AlSiAs3 (space group Pnma) by r2SCAN → electron m* (∥ a) 0.21 m_0, electron m* (∥ c) 0.29 m_0, conduction-band effective mass along b 0.37 m_0
SnMnTlCl5 (space group C2/c, No. 15) by r2SCAN+U+rVV10 → conduction-band effective mass along b 0.87 m_0, me* (4° from [101]) 1.1 m_0, me* along [10−1] 2.4 m_0
BaWN3 (space group P2) by r2SCAN → effective mass of conduction electrons along a direction inclined 18° to the reciprocal lattice vector a* 0.28 m_0, effective electron mass at 18° to the c direction 0.89 m_0, conduction-band effective mass along b 3.8 m_0
C16H18Cl2N2Pd (space group P-1) by r2SCAN+rVV10 → me* (4° from [110]) 4.5 m_0, me* (16° from [01−1]) 34 m_0
YTlCl4 (space group C2/c, No. 15) by r2SCAN+rVV10 → effective electron mass at 3° to the ab-plane normal 0.94 m_0, conduction-band effective mass along b 1.6 m_0, electron effective mass at 3° from the a axis 2.7 m_0
C18H12Br2F4N2 (space group P-1) by r2SCAN+rVV10 → effective electron mass at 13° to the ab-plane normal 1.5 m_0, electron effective mass at 11° from the a axis 3.9 m_0, effective mass of electrons normal to the (010) plane 46 m_0
Ag2SiP2 (space group I-42d, No. 122) by r2SCAN → electron mass m* in the basal (ab) plane 0.15 m_0, electron m* (∥ c) 0.64 m_0
Na3Dy3PaS8 (space group R-3m) by r2SCAN → electron mass m* in the basal (ab) plane 0.94 m_0, electron m* (∥ c) 0.98 m_0
C6H12CoN8O8 (space group P-1, No. 2) by r2SCAN+rVV10 → electron effective mass at 13° from the b axis 36 m_0
LuGd7O12 (space group I212121, No. 24) by r2SCAN → electron m* (∥ a) 0.63 m_0, conduction-band effective mass along b 0.64 m_0, electron m* (∥ c) 0.64 m_0
UPaNa2S6 (space group P21/c, No. 14) by r2SCAN → effective mass of conduction electrons along a direction inclined 21° to the reciprocal lattice vector a* 4.1 m_0, conduction-band effective mass along b 5.2 m_0
Tl2BaC2O6 (space group R-3m, No. 166) by r2SCAN → electron mass m* in the basal (ab) plane 0.71 m_0, electron m* (∥ c) 1.0 m_0